r2SCAN+rVV10 run on RbTmS2 (R-3m), (10-11) surface, ending in half a plane of Rb over S, from the bulk band edges (remark: 4f levels left out) finished: surface ionisation energy = 4.45 eV